compound & space group & method & highest phonon at Γ with LO-TO splitting [cm⁻¹] \\
\hline
geikielite (magnesium metatitanate) & R-3, no. 148 & r2SCANh & 834 \\